DFT results

[r2SCAN, harmonic] CaCu₃Zn₂ (P6/mmm): ratio of the lowest phonon gap's upper edge to its lower (1 if there is no gap) by r2SCAN = 1, zero-point energy by r2SCAN = 27.9 meV per atom, vibrational entropy at 298 K by r2SCAN = 212.4 J/(mol K)
[r2SCAN, harmonic] La₃Ag₄Sn₄ (Immm): ratio of the lowest phonon gap's upper edge to its lower (1 if there is no gap) by r2SCAN = 1, zero-point energy by r2SCAN = 18.8 meV per atom, vibrational entropy at 298 K by r2SCAN = 495 J/(mol K)
[r2SCAN, harmonic] Ti₄MoC₄N (P6₃/mmc): ratio of the lowest phonon gap's upper edge to its lower (1 if there is no gap) by r2SCAN = 1.1, zero-point energy by r2SCAN = 80.8 meV per atom, vibrational entropy at 298 K by r2SCAN = 136 J/(mol K)
[r2SCAN, harmonic] YZrPd₆ (Fm3̄m): ratio of the lowest phonon gap's upper edge to its lower (1 if there is no gap) by r2SCAN = 1, zero-point energy by r2SCAN = 25.8 meV per atom, vibrational entropy at 298 K by r2SCAN = 292.0 J/(mol K)